crystal; space group; functional; theoretical band gap including spin-orbit coupling [eV]
Sr4PtI4; C2/m; r2SCAN+rVV10; 0.00